Compound; Space group; System; Method; Remark; Result
Ni4CuAl2; P2_1/m; -; r2SCAN meta-GGA; -; "Ni 3d partial density of states at the Fermi level per eV per Ni atom 0.65; Cu 3d partial density of states at the Fermi level per eV per Cu atom 0.12; Al 3p partial density of states at the Fermi level per eV per Al atom 0.27"
Ba4SrAu2S7O; Cm; under biaxial strain of -1.5% in the (100) plane; GGA-PBEsol; -; "ΔE vs. the undeformed cell 2.176 meV/atom; ⟨σ∥⟩ (tension positive) -0.940 GPa"
Mn3Rh4Cu; Pmmm; -; r2SCAN meta-GGA; -; "average Bader charge of Mn 0.83 e; average Bader charge of Rh -0.66 e; average Bader charge of Cu 0.15 e"
SrAu3Al2 (100); Pnma; Au-terminated, with Sr beneath; r2SCAN meta-GGA; -; mean in-plane tensile surface stress -0.1 N/m
Mg2Zr; I4/mmm; -; r2SCAN meta-GGA; -; maximum spin moment within an atomic sphere 0.51 Bohr magnetons
CuInTiS3; Cmcm; -; r2SCAN meta-GGA; -; "interband contribution to ε2 at 3 eV 8.2; interband contribution to ε2 at 5 eV 8.4"
La3Ge4Si2; C2/m; -; r2SCAN meta-GGA; -; mean atomic volume 23 Å^3/atom
MgCd2S3 (110); Cmc2_1; MgCdS2-terminated, with MgCdS2 beneath, from the bulk band edges; r2SCAN meta-GGA; -; valence band maximum below the vacuum level 6.5 eV
La2Rh4GaSb3; P-4m2; -; r2SCAN meta-GGA; -; D(EF) 0.58 per eV per atom
ordered AlSb0.5As0.5; P-3m1; superlattice, 2/2 stacking; HSE06 hybrid DFT; -; mean atomic volume 20 Å^3/atom
C36H30Cl4O2P2Ti; P-1; -; r2SCAN+rVV10; -; "shortest H–C distance 1.08 Å; C–C nearest-neighbor distance 1.39 Å; shortest P–O distance 1.52 Å; shortest Ti–O distance 1.93 Å; shortest Ti–Cl distance 2.34 Å"
Ti3Fe; Immm; -; r2SCAN+rVV10; -; mean atomic volume 15 Å^3/atom
Ba2AuGa4Al3; P-4m2; -; r2SCAN meta-GGA; -; worst-axis ρ0λ 40.4 ×10⁻¹⁶ Ω m²
MnRhGe; Ima2; -; r2SCAN meta-GGA; -; "ε1 at 633 nm 4.5; imaginary permittivity ε″ at 633 nm 19"
Sc2Si; P4/mbm; -; r2SCAN meta-GGA; -; E_f -0.4 eV per atom
Ga2Al2As2O9; Pbam; for T = 300 K; r2SCAN meta-GGA; -; "lattice thermal conductivity 6.6 W/(m·K); lattice thermal conductivity κl in the absence of isotopic disorder 6.6 W/(m·K); κph with boundary scattering for 100 nm grains 3.8 W/(m·K); heat capacity at constant volume (Cv) 2.54 MJ/(m³ K)"
RhCoZnSn; F-43m; -; MACE-MPA-0 (machine-learned potential); -; "Hill shear modulus 51.44 GPa; E_VRH 139.3 GPa; C11 192.2 GPa; C12 142.5 GPa; C44 83.37 GPa; Poisson's ratio from the Hill-averaged bulk and shear moduli 0.354"
Y3RhPd2In3; P-62m; -; r2SCAN meta-GGA; metallic, and in good metals electrons carry most of the heat; "K/μ 3.81; compressional wave velocity 4.08 km s⁻¹; transverse acoustic velocity 1.80 km s⁻¹; mean sound speed 2.03 km s⁻¹; Debye temperature TD 217 K; κ_min 0.55 W/(m·K)"
Pd3Ag2Ga8; P2/m; -; r2SCAN meta-GGA; -; "perceptual lightness L* 86; a* -1; CIE b* 1; CIELAB chroma C* 1"
KCaScBr6; P-31c; -; r2SCAN+rVV10 shifted to the HSE06 gap; -; "direct absorption edge (α = 1 μm⁻¹) 4.84 eV; calculated absorption onset relative to the band gap 0.02 eV; direct absorption edge (α = 10 μm⁻¹) 4.87 eV; linear absorption coefficient (direct transitions, 589 nm) 0.00 per μm; theoretical maximum power conversion efficiency of a 0.5 μm thick solar cell from direct absorption 0.0 %"
Be3Zn3Te4Se2; P1; -; GGA-PBEsol; doubtful: it relaxed to a cell whose proportions differ from the given one's by over 8%; "aggregate compressional wave velocity VP 4.374 km s⁻¹; S-wave velocity of the polycrystalline material 2.459 km s⁻¹; Debye temperature (elastic) 286.2 K"
LaMgAuSi2; I-4m2; -; r2SCAN meta-GGA; metallic, and in good metals electrons carry most of the heat; "K/μ 1.73; compressional wave velocity 4.85 km s⁻¹; transverse acoustic velocity 2.77 km s⁻¹; mean sound speed 3.08 km s⁻¹; Debye temperature TD 338 K; κ_min 0.79 W/(m·K)"
Rh2TiAl (001); I4/mmm; terminated by a half layer of TiAl, with 2 Rh beneath; r2SCAN meta-GGA; -; WF 3.6 eV
BaLa4S5; C2/m; -; r2SCAN+rVV10; -; "C_abs/V of a small sphere in water (400–700 nm) 31 μm²/μm³; C_abs/V of a small sphere in water (700–1350 nm) 26 μm²/μm³"
Sc3Au4Zn2; Amm2; -; r2SCAN meta-GGA; -; "C_abs/V of a small sphere in water (400–700 nm) 20 μm²/μm³; C_abs/V of a small sphere in water (700–1350 nm) 5.5 μm²/μm³"
C_Si substitutional impurity at the NiSi(101)∥Si(111) interface; -; 1.95·10¹⁴ at./cm²; HSE06 hybrid DFT; "another sort of site lies lower; a lone dopant may differ; an idealized interface; the same calculation in r2SCAN failed its lab check"; "ΔE_seg (bulk Si → interface) -0.53 eV; interfacial segregation energy relative to bulk NiSi -2.65 eV; partitioning energy (bulk NiSi minus bulk Si) 2.12 eV; Schottky barrier height change for electrons relative to the clean interface 0.26 eV"
LiAcMgSe3; P21/m; -; r2SCAN meta-GGA; -; "ΔE_hull 47 meV/atom; atomisation energy per atom 4.19 eV per atom; ρ 5.59 g/cm³; heat of formation with spin-orbit effects included -1.789 eV per atom"
LuCuO2 (10-10); P6_3/mmc; CuO2-terminated, with 2 Lu beneath, from the bulk band edges; HSE06 hybrid DFT; -; valence band maximum below the vacuum level 5.8 eV
La2AgSi2; P4/mbm; -; r2SCAN meta-GGA; -; "interband contribution to ε2 at 3 eV 12; interband contribution to ε2 at 5 eV 8.2"
Y2AlSi3; Fmmm; -; r2SCAN meta-GGA; -; worst-axis ρ0λ 17.9 ×10⁻¹⁶ Ω m²
Cs2YPaSe4; P2/m; -; r2SCAN+rVV10; -; "Se 4p orbital occupancy per atom 4.8; occupied Se 4p band center relative to the Fermi level -3.80 eV"
La2Ni2AsP; P-6m2; -; r2SCAN meta-GGA; -; "unscreened intraband plasma energy 2.65 eV; lowest of the three principal unscreened plasma energies 1.70 eV; first (lowest) plasmon energy 14.45 eV; fraction of incident sunlight absorbed by an opaque specimen 55 %; daylight transmission at 10 nm thickness 31 %; width of the hyperbolic region 0.00 eV"